crystal  space group  system  theory  BEEF-vdW decomposition energy ΔE$_{d}$ (compound minus competing-phase mixture) [meV/atom]
MoPt$_{3}$  No. 59  compare: mixture  BEEF-vdW against the same mixture  20
LiCoSi$_{4}$  No. 140  compare: mixture  BEEF-vdW against the same mixture  94